When amorphous C₅₂H₁₉O₅Si₂₄ (mass density 2.405 g cm⁻³) is calculated with r2SCAN+rVV10 (remark: a learned potential made the glass), the calculated pressure is 2.2 GPa.
When amorphous Si76N24 at 2.463 g/cm³ is calculated with r2SCAN+rVV10 (remark: a learned potential made the glass), the calculated pressure is -1.0 GPa.